Calculated properties

rhombohedral LiCoNi3Si3 in R3, rhombohedral by PBE -> volume 11 Å^3/atom
cubic BAs in F-43m, at 7.5 GPa by PBEsol -> cell length a 4.704 Å, mass per unit volume 5.470 g cm⁻³, mean nearest-neighbour (NN) spacing 2.037 Å, minimum distance from As to its nearest neighbors 2.037 Å, maximum first-shell As–neighbour separation r_max 2.037 Å, ΔV/V -4.704 %; vs experiment: BAs (F-43m) at ambient pressure: a = 4.777 Å; BAs (zincblende, F-43m) at ambient pressure: density = 5.22 g/cm³ (300 K)
monoclinic Na2CdSe2 in Cc, monoclinic by r2SCAN -> volume 26 Å^3/atom
Ca3HfCAs2 in P-6m2 by LDA -> calculated E_gap 0.0 eV
rock-salt SrO in Fm-3m, cubic by PBEsol+D3(BJ) -> bulk modulus K 102 GPa; vs experiment: bulk modulus = 87.3 GPa (298 K, adiabatic)
orthorhombic GdLuSc2Al4 in Pmmm, orthorhombic by r2SCAN -> volume 21 Å^3/atom
Cu3Ti-type Cu3Sn by r2SCAN -> mass per unit volume 9.16 g cm⁻³, cohesive energy per atom 3.70 eV per atom, density of states at the Fermi level 0.261 per eV per atom; vs experiment: density = 8.9 g/cm³ (orthorhombic Cu3Ti type)
BaMgSiO4 in P63 by r2SCAN -> calculated E_gap 4.5 eV